Computed values

| crystal | functional | remark | result |
|---|---|---|---|
| GaSe(0001) [P6₃/mmc]/MgAl₂C₂(0001) | r2SCAN+rVV10 | - | work per unit area to separate the interface into two free surfaces 0.32 J/m2; minimum interfacial distance 3.21 Å; interfacial dipole energy 0.16 eV |
| Pb(111)/B-terminated TaB₂(0001) interface | r2SCAN+rVV10 | - | reversible work per unit area to separate the interface into two free surfaces 1.33 J/m2; W_adh (upper limit 2 × metal surface energy) 0.93 J/m2; equilibrium wetting angle θeq 0 degrees; interface spacing 2.56 Å |
| Al(111)/Ti-terminated Ti₅Si₃(0001) interface | r2SCAN+rVV10 | this method failed its lab check | reversible work per unit area to separate the interface into two free surfaces 2.86 J/m2; W_adh (upper limit 2 × metal surface energy) 2.06 J/m2; equilibrium wetting angle θeq 0 degrees |
| hexagonal NbN(10-10)/KNdS₂(10-14) | r2SCAN+rVV10 | this method failed a lab check: work of separation | work per unit area to separate the interface into two free surfaces 0.78 J/m2 |
| Mo(110)/Pb-terminated PbTiO₃(100) interface | r2SCAN+rVV10 | this method failed its lab check | reversible work per unit area to separate the interface into two free surfaces 1.24 J/m2; W_adh (upper limit 2 × metal surface energy) 1.24 J/m2; equilibrium wetting angle θeq 129 degrees |
| TlSe(211)/RbAu(110) | r2SCAN+rVV10 | - | work per unit area to separate the interface into two free surfaces 0.760 J/m2; minimum interfacial distance 2.44 Å; interfacial dipole energy 2.01 eV |
| ZnCr₂O₄(111)/MoSe₂(0001) | r2SCAN+rVV10 | - | work per unit area to separate the interface into two free surfaces 0.281 J/m2; minimum interfacial distance 2.74 Å; interfacial dipole energy 0.272 eV |
| CoSi₂(111)/ScAl₃(111) | r2SCAN+rVV10 | - | work per unit area to separate the interface into two free surfaces 2.69 J/m2; minimum interfacial distance 2.47 Å; contact potential difference (CPD) 0.829 eV |
| LiI(110)/trigonal La₂O₃(0001) | r2SCAN+rVV10 | - | work per unit area to separate the interface into two free surfaces 0.68 J/m2; minimum interfacial distance 1.82 Å; interfacial dipole energy 0.63 eV |
| Pt(111)/CaO(110) interface | r2SCAN+rVV10 | this method failed a lab check: a work of adhesion's change between two substrates | reversible work per unit area to separate the interface into two free surfaces 1.61 J/m2; W_adh (upper limit 2 × metal surface energy) 1.61 J/m2; equilibrium wetting angle θeq 103 degrees |
| P42/mnm TaO2(100) on P-62m CaP(10-10) | r2SCAN+rVV10 | this method failed a lab check: work of separation | work per unit area to separate the interface into two free surfaces 1.64 J/m2 |
| F-43m GaN(100) on I-42m Cu2CdGeTe4(001) | r2SCAN+rVV10 | - | work per unit area to separate the interface into two free surfaces 1.61 J/m2; minimum interfacial distance 1.86 Å; interfacial dipole energy 0.28 eV |
| Ba₃In₂O₆(001)/ScF₃(100) | r2SCAN+rVV10 | - | work per unit area to separate the interface into two free surfaces 1.50 J/m2; minimum interfacial distance 2.15 Å; interfacial dipole energy -3.83 eV |
| Ti₃Al(10-10)/TiGa₃(101) | r2SCAN+rVV10 | - | work per unit area to separate the interface into two free surfaces 3.69 J/m2; minimum interfacial distance 2.50 Å; contact potential difference (CPD) -0.92 eV |
| BaTe(100)/AgTaF₆(001) | r2SCAN+rVV10 | - | work per unit area to separate the interface into two free surfaces 0.78 J/m2; minimum interfacial distance 2.58 Å; interfacial dipole energy -0.14 eV |
| Fm-3m SrO(100) on F-43m ScNiSb(110) | r2SCAN+rVV10 | - | work per unit area to separate the interface into two free surfaces 0.94 J/m2; minimum interfacial distance 2.02 Å; interfacial dipole energy -2.63 eV |